Within OFR2, AsB [R3̄m] is found to have a conventional cell volume (hexagonal axes, Z = 6) of 167.0 Å³. Within r2SCAN, Cr3Si-type Nb₃Sb is found to have a conventional cell volume of 147.0 Å³ and a number of atoms in the cell of 8. Ag₂MgSSe₃Si [Cm] was studied in HSE06, where its conventional cell volume (Z = 2) equals 390.9 Å³. La3AuN3 [P4/mmm] was studied in PBEsol, where its conventional cell volume (7 atoms) equals 125.4 Å³ and its volume per atom equals 17.92 Å³. Ag₃BiCs₆Ta₂Te₁₂ [C2/c] was studied in r2SCAN+rVV10, where its conventional cell volume equals 3849 Å³ and its number of formula units Z equals 4. CdNiO₄V [Cmcm] was studied in PBE+U, where its conventional cell volume equals 368.8 Å³ and its number of formula units Z equals 4. CaK₂Te₄Zn₂ [C2/m] was studied in r2SCAN, where its conventional cell volume (Z = 2) equals 591.7 Å³. Within r2SCAN, Ag₂Cu₂Pt₃ [P1̄] is found to have a conventional cell volume of 103.6 Å³ and a number of atoms in the cell of 7. BiCsSTe [R3m] was studied in PBEsol, where its conventional cell volume (hexagonal axes, 12 atoms) equals 411.9 Å³ and its volume per atom equals 34.32 Å³. Within r2SCAN, MgO₄Pu [P2₁/c] is found to have a conventional cell volume of 153.6 Å³ and a number of formula units Z of 2. BaCa₂Ga₂Zn₂ [R3̄m] was studied in PET-OMat-S (machine-learned potential), where its conventional cell volume (hexagonal axes) equals 575.9 Å³ and its number of atoms in the cell equals 21. IIn₂LaO₄ [P4/mmm] was studied in AM05, where its conventional cell volume (8 atoms) equals 148.8 Å³. Within HSE06, O₄SiTi [Pnc2] is found to have a conventional cell volume of 105.6 Å³ and a number of atoms in the cell of 12. Within rVV10, C₂H₄N₂Se₂ [P2₁/c] is found to have a conventional cell volume of 270.4 Å³ and a number of formula units Z of 2. BeLi₂S₂ [P4̄m2] was studied in PBE, where its conventional cell volume equals 73.50 Å³ and its number of formula units Z equals 1. α-Sn [Fd-3m] was studied in MACE-MPA-0 (machine-learned potential), where its conventional cell volume equals 286.4 Å³, its number of atoms in the cell equals 8 and its volume per atom equals 35.80 Å³. Within r2SCAN, AsLa₂Te [C2/m] is found to have a conventional cell volume of 255.8 Å³, a number of atoms in the cell of 8 and a volume per atom of 31.97 Å³. Within PBEsol, CoFe₂Ni [P4/mmm] is found to have a conventional cell volume of 43.16 Å³, a number of atoms in the cell of 4 and a volume per atom of 10.79 Å³. CaHfSe₆Y₂ [Pmn2₁] was studied in r2SCAN+rVV10, where its conventional cell volume equals 472.0 Å³, its number of formula units Z equals 2 and its volume per atom equals 23.60 Å³. Within MS-B86bl, HgZn3STe3 [P3m1] is found to have a conventional cell volume of 225.9 Å³ and a number of formula units Z of 1. B2 ZrCo [Pm-3m] was studied in r2SCAN, where its conventional cell volume (Z = 1) equals 33.06 Å³. CsO₈P₃ [P1̄] was studied in r2SCAN, where its conventional cell volume equals 416.9 Å³ and its number of atoms in the cell equals 24. Within r2SCAN, Ga₁₂Pt₇Sr₂ [P6̄] is found to have a conventional cell volume of 367.5 Å³ and a number of atoms in the cell of 21. PdSe₄U [P2/m] was studied in r2SCAN+rVV10, where its conventional cell volume equals 146.9 Å³ and its number of atoms in the cell equals 6.